Crystal, Space group, Functional, Calculated reach of empty surface states into the gap [eV], Calculated reach of filled surface states into the gap [eV], Calculated part of the gap that surface states fill [eV]
triclinic Al2GaInTe6, "P1, no. 1", a search for surface states (r2SCAN), 0.13, 0.01, 0.14